DFT results

DFT (LDA) predicts that Al2 As3 In1 [No. 36] has a unit cell volume of 571.0 Å³ and a number of formula units Z of 4.

DFT (PBE) predicts that Al2 La1 O6 Y1 [No. 123] has a unit cell volume of 106.5 Å³ and a number of atoms in the cell of 10.

DFT (r2SCAN) gives CuAu [P-3m1] a unit cell volume of 59.72 Å³ and a number of formula units Z of 2.

DFT (r2SCAN) predicts that Al2 Lu1 Zn2 [No. 139] has a unit cell volume (10 atoms) of 175.4 Å³.